Computed values

Compound  Symmetry  Method  Remark  Result
Nb15Si4N21  #187  r2SCAN  -  net magnetic moment per f.u. 0.60 Bohr magnetons
Na2Si2S5  Cmcm  r2SCAN+rVV10  -  net magnetic moment 0.00 μB per formula unit
Ta2W6NbCo intermetallic  #38  PBEsol  another spin order may be lower  net magnetic moment per f.u. 1.78 Bohr magnetons
matlockite-type barium hydride chloride  -  HSE06  -  net magnetic moment 0.00 μB/formula unit
Cu3Mg8SbO12  #162  r2SCAN  -  net magnetic moment 0.00 μB/formula unit
Sc(CN2)Cl  #51  r2SCAN  -  net magnetic moment 0.00 μB per formula unit
bismuth cadmium tin oxide Bi2CdSnO6  #146  HSE06  -  magnetic moment 0.00 μB per formula unit
BaMg2Hg9 intermetallic  #141  r2SCAN  -  magnetic moment 0.00 μB per formula unit
NaPS2  P21/m  HSE06+D3  -  magnetic moment per formula unit 0.00 μB
Rb3La2AuS4  P2/m  r2SCAN  -  magnetic moment per formula unit 0.00 μB
Fe5Ni3  P4/mmm  r2SCAN  -  magnetic moment 16.4 μB/formula unit
Sr2HfSi2O8  R-3m  r2SCAN+rVV10  -  total spin moment 0.00 μB/formula unit
FePd9Cu2 intermetallic  #123  r2SCAN  -  magnetic moment 0.00 μB/formula unit
erbium silver silicide ErAgSi  #189  PBEsol+SOC  another spin order may be lower  net magnetic moment 2.55 μB per formula unit
Ti2Si2O7  C2/m  r2SCAN+U+rVV10  -  total magnetic moment per formula unit 0.00 μB
AlSF  P3m1  r2SCAN  -  net moment 0.00 μB/formula unit